With r2SCAN+U, we obtain for hexagonal Ba2CoSbO6 (P-6m2) a magnetic moment of 0.00 μB per formula unit.
With HSE06, we obtain for tetragonal AgTaO3 (P4/mbm) a magnetic moment of 0.00 μB per formula unit.
With r2SCAN+rVV10, we obtain for triclinic Cs2PbO2 (P-1) a magnetic moment of 0.00 μB per formula unit.
Calculations on Hf9Hg5C8 (C2/m) with r2SCAN yield a magnetic moment of 0.00 μB per formula unit.
Calculations on orthorhombic Ba5LaAu2Sc3O10 (Cmcm) with r2SCAN yield a magnetic moment of 0.00 μB per formula unit.
With PBEsol, we obtain for tetragonal Dy2SbO2 (I4/mmm) (remark: other calculations of this phase find no net moment) a magnetic moment of 9.87 μB per formula unit.
With PBEsol, we obtain for Ra3LaO4 (C2/m) a magnetic moment of 0.00 μB per formula unit.
With r2SCAN, we obtain for monoclinic GePo7O16 (C2/c) a magnetic moment of 0.00 μB per formula unit.
With HSE06, we obtain for monoclinic Tl4CdNb2O8 (C2/m) a magnetic moment of 0.00 μB per formula unit.
With r2SCAN+D4, we obtain for orthorhombic SbOF (Aem2) a magnetic moment of 0.00 μB per formula unit.
With LDA+U, we obtain for monoclinic TiVO4 (P2_1/m) a magnetic moment of 1.00 μB per formula unit.
With r2SCAN+rVV10, we obtain for LiAgGa2Te4 (I-4) a magnetic moment of 0.00 μB per formula unit.
Calculations on wurtzite MnTe (P63mc) with optB86b-vdW (remark: not the ground state) yield a magnetic moment of 4.92 μB per formula unit.
With r2SCAN+U, we obtain for monoclinic Rb2CrF4 (P2_1/c) (remark: the magnetic order is undecided) a magnetic moment of 4.00 μB per formula unit.
With r2SCAN, we obtain for Ba2TeO4 (Fmm2) a magnetic moment of 0.00 μB per formula unit.
Calculations on orthorhombic La3Cu2Sn2 (Immm) with r2SCAN yield a magnetic moment of 0.83 μB per formula unit.